Calculated properties

At the r2SCAN+U level, a random alloy of CaV1.5Al0.5O4 (space group P21/c) shows an enthalpy of formation of -2.94 eV per atom. According to r2SCAN+rVV10, LaCuSb2 (space group P4/nmm) has an enthalpy of formation of -0.84 eV per atom. At the DFT (r2SCAN) level, AgCuSr (space group P-6m2) shows an enthalpy of formation of -0.14 eV per atom. According to DFT (r2SCAN), TiNaSe4 (space group P21/c) has an enthalpy of formation of -1.01 eV per atom. At the DFT (PBEsol) level, Fe5PtNi2 (space group I4/mmm) shows an enthalpy of formation of -0.04 eV per atom. According to BEEF-vdW, ZrTi2C3 (space group I4/mmm) (remark: doubtful: it includes the strain energy of another functional's geometry) has an enthalpy of formation of -0.81 eV per atom. According to DFT (r2SCAN), CdMgRb2As2 (space group P-4m2) has an enthalpy of formation of -0.69 eV per atom. At the DFT (r2SCAN) level, Pb2IF3 (space group Cmcm) shows an enthalpy of formation of -2.08 eV per atom. According to DFT (r2SCAN), a randomly substituted solid solution of Ca0.625Cr0.375O (space group Fm-3m) (remark: The cell didn't keep the structure that is given, since it was strained by 5%, so its values are those of a distorted form) has an enthalpy of formation of -2.63 eV per atom. According to HSE06+D3, α-Zn2BaAs2 (space group Pnma) has an enthalpy of formation of -0.85 eV per atom. According to PET-MAD-S 1.6 (machine-learned potential), ordered Mg0.25Cd0.75Se (space group C2/m) has an enthalpy of formation of -0.85 eV per atom. At the vdW-DF-cx level, Al3Ir2 (space group I4/mmm) shows an enthalpy of formation of -0.75 eV per atom. At the DFT (r2SCAN) level, RuLa3Ge (space group Pm) shows an enthalpy of formation of -0.60 eV per atom. At the DFT (r2SCAN) level, Co3Cr (space group Pm-3m) shows an enthalpy of formation of 0.33 eV per atom. At the r2SCAN+rVV10 level, YNiSi3 (space group Cmmm) shows an enthalpy of formation of -0.73 eV per atom. According to r2SCAN+rVV10, NdPrTe (space group I4/mmm) has an enthalpy of formation of -1.16 eV per atom. According to DFT (r2SCAN), ZnNi3La4 (space group Pmm2) has an enthalpy of formation of -0.26 eV per atom. At the SevenNet-0 (machine-learned potential) level, Sn3Mg3Se4Te2 (space group C2/m) shows an enthalpy of formation of -0.65 eV per atom. According to DFT (r2SCAN), PtCo3Fe2 (space group P-1) has an enthalpy of formation of -0.09 eV per atom. At the DFT (r2SCAN) level, Sn2Co3Hf2 (space group R3m) shows an enthalpy of formation of -0.38 eV per atom. According to r2SCAN+rVV10, BaBSe3 (space group P21/c) has an enthalpy of formation of -1.06 eV per atom. According to hybrid DFT (HSE06), Bi2SrO6 (space group P-31m) (remark: doubtful: it includes the strain energy of another functional's geometry) has an enthalpy of formation of -1.31 eV per atom. At the DFT (r2SCAN) level, Co6MgGe6 (space group P-62m) shows an enthalpy of formation of -0.08 eV per atom. At the DFT (r2SCAN) level, Ba2ReO5(OH) (space group Cm) shows an enthalpy of formation of -2.37 eV per atom. At the DFT (r2SCAN) level, AlMg2CuSe4 (space group I-4) shows an enthalpy of formation of -1.10 eV per atom. According to rev-vdW-DF2, RbOs2O6 (space group Fd-3m) has an enthalpy of formation of -1.34 eV per atom. At the DFT (r2SCAN) level, TaW3B4 (space group Pmm2) shows an enthalpy of formation of -0.50 eV per atom. At the DFT (r2SCAN) level, Mo3GaO6 (space group P1) shows an enthalpy of formation of -1.88 eV per atom. According to DFT (r2SCAN), Pd13Mg3 (space group Amm2) has an enthalpy of formation of -0.35 eV per atom. According to DFT (PBEsol), CuCdAlTe3 (space group Cm) has an enthalpy of formation of -0.31 eV per atom. At the DFT (r2SCAN) level, La4Pd2Cu5 (space group P2/m) shows an enthalpy of formation of -0.31 eV per atom. According to DFT-LDA, BiAlPAs (space group Pmm2) (remark: doubtful: it includes the strain energy of another functional's geometry) has an enthalpy of formation of 0.00 eV per atom.